First-principles data

When Ti4AuSnC2 [P-6m2, no. 187] is calculated with r2SCAN, the volume per atom is 14 A^3/atom.
When Ccce AuSn4(010) on a F-43m CdTe(100) substrate is calculated with r2SCAN+rVV10 (remark: this method failed a lab check: work of separation), the ideal work of separation (W_sep) is 0.47 J m-2.
When Zn2GeS4 [I-42m] is calculated with r2SCAN, the E_form is -0.7 eV atom⁻¹.
When NbV2Pd6 [C2/m, no. 12] is calculated with r2SCAN, the mean Bader effective charge QB of Nb is 1.48 e, the mean Bader effective charge QB of V is 1.22 e and the mean Bader effective charge QB of Pd is -0.65 e.